Computed values

* orthorhombic NiIrMnTa (space group Pmmm, #47): HSE06 (remark: doubtful: it includes the strain energy of another functional's geometry) formation energy -0.28 eV/atom